First-principles data

formula, symmetry, functional, highest plasma frequency of any direction [eV], difference between the highest and the lowest plasma frequency [eV]
alpha-NbPd3, -, r²SCAN+rVV10, 4.94, 1.27
PdPt2In3, No. 65, r²SCAN+rVV10, 8.91, 5.78
Sr2Ni5Si3, No. 72, r²SCAN+rVV10, 3.88, 1.21
In10Pb3Te3, No. 139, r²SCAN+rVV10, 5.70, 2.68